Within GGA-PBEsol, MgAg2SbS4 [I-42m] is found to have a unit-cell volume (Z = 2) of 381.0 Å³.

Within r²SCAN, MgZnTi2O6 [#146] is found to have a volume of the unit cell (hexagonal axes) of 308.7 Å³ and a number of atoms in the cell of 30.

TaNb5C6 [P-6m2] was studied in r²SCAN, where its unit cell volume (12 atoms) equals 139.0 Å³.

Within r2SCAN+rVV10, Cs2InI5 [#107] is found to have a volume of the unit cell of 795.5 Å³ and a number of atoms in the cell of 16.

Within MACE-MPA-0 (machine-learned potential), BaPd2P2 [#139] is found to have a unit-cell volume (Z = 2) of 214.4 Å³ and a volume per atom of 21.44 Å³.

Within r2SCAN+D3(BJ), LiO2F [P42/ncm] is found to have a unit cell volume of 203.8 Å³ and a number of atoms in the cell of 16.

Within r²SCAN, CaMgSe2 [#123] is found to have a unit cell volume (Z = 1) of 94.16 Å³.

NaAgCo2O4 [#2] was studied in revPBE, where its unit cell volume (8 atoms) equals 84.75 Å³.

Within GGA-PBEsol, NaLiCl2 [#123] is found to have a unit cell volume of 77.60 Å³ and a number of formula units Z of 1.

Within GGA-PBEsol, Si5C3 [#160] is found to have a unit cell volume (hexagonal axes) of 292.4 Å³, a number of formula units Z of 3 and a volume per atom of 12.18 Å³.

Within SCAN, Li2LaRuO6 [#225] is found to have a cell volume V of 588.0 Å³ and a number of atoms in the cell of 40.

HgZnO2 [#160] was studied in r2SCAN0, where its volume of the conventional unit cell (hexagonal axes) equals 336.6 Å³ and its number of formula units Z equals 6.

NbTa2VSe8 [#2] was studied in PET-OMat-S (machine-learned potential) (remark: not the ground state), where its cell volume equals 266.7 Å³, its number of atoms in the cell equals 12 and its volume per atom equals 22.23 Å³.

MgInBr2Cl [#123] was studied in TPSSh, where its cell volume V equals 139.1 Å³, its number of formula units Z equals 1 and its volume per atom equals 27.83 Å³.

TiCoAl5 [P4/mmm] was studied in GGA-PBEsol, where its cell volume (7 atoms) equals 104.9 Å³.

Within r²SCAN, KBaBiHgO6 [#216] is found to have a cell volume (Z = 4) of 601.2 Å³ and a volume per atom of 15.03 Å³.